DFT results

orthorhombic ordered Ti0.5Hf0.5 in Pmm2; PBEsol; cell volume 114.6 Å³; number of atoms in the cell 6
SrIn2Ga2 in I4/mmm; r²SCAN; unit-cell volume 246.6 Å³; number of atoms in the cell 10; volume per atom 24.66 Å³
orthorhombic K2P2S6 in Immm; r2SCAN+rVV10; unit cell volume 503.4 Å³; number of formula units Z 2
orthorhombic ordered K0.75Rb0.25Br in Cmmm; PET-MAD-S 1.6+D3(BJ) (machine-learned potential); unit cell volume 582.6 Å³; number of atoms in the cell 16; volume per atom 36.41 Å³
orthorhombic CuHg2GaSe4 in Ama2; r²SCAN; volume of the conventional unit cell (Z = 4) 812.7 Å³; volume per atom 25.40 Å³
SrTaNO2 in P4mm; HISS+SOC; unit-cell volume 66.24 Å³; number of atoms in the cell 5
tetragonal Cu6TaNbTe8 in P-4m2; r²SCAN; cell volume V 423.5 Å³; number of formula units Z 1; volume per atom 26.47 Å³
rhombohedral LiSbS2 in R-3; r2SCAN+D4; volume of the conventional unit cell (hexagonal axes) 1555 Å³; number of atoms in the cell 72
orthorhombic Ag7Cu in Fmmm; r²SCAN; unit cell volume (Z = 4) 531.5 Å³
monoclinic SbAlCl6 in C2/m; PET-OMat-S+D3(BJ) (machine-learned potential); volume of the unit cell 958.1 Å³; number of atoms in the cell 32
monoclinic CdHgZnTe3 in Cm; Stillinger-Weber (force field); unit-cell volume 382.8 Å³; number of atoms in the cell 12
tetragonal Lu2HfIr3 in P4/mmm; r²SCAN; unit cell volume (6 atoms) 109.6 Å³; volume per atom 18.26 Å³
cubic CsVI6 in F-43m; LDA; volume of the unit cell (Z = 4) 1198 Å³
tetragonal ZrV3P2 in I4mm; r²SCAN; conventional cell volume (12 atoms) 170.3 Å³
rhombohedral Cd3HgS3Te in R3m; r2SCAN+rVV10; unit cell volume (hexagonal axes) 656.3 Å³; number of formula units Z 3; volume per atom 27.35 Å³
orthorhombic Mg2Zn2STe3 in Pmm2; HSE06; unit cell volume 228.5 Å³; number of formula units Z 1